Computed values

[r²SCAN with HSE06 band edges] smithsonite (ZnCO3) (R-3c), interstitial O: zero-phonon line for electron capture in charge state -1 = 2.99 eV, Franck-Condon shift d_FC for capture of an electron by a center of charge -1 = 2.20 eV, mean phonon energy ħω for electron capture at q = -1 = 90 meV, classical CC-diagram barrier to nonradiative electron trapping by a defect of charge -1 = 0.07 eV
[r2SCAN] CN (Pnnm, no. 58), absolute temperature 300 K: frequency at 50% cumulative lattice thermal conductivity for 100 nm grains = 427 cm⁻¹, frequency at 90% cumulative lattice thermal conductivity for 100 nm grains = 739 cm⁻¹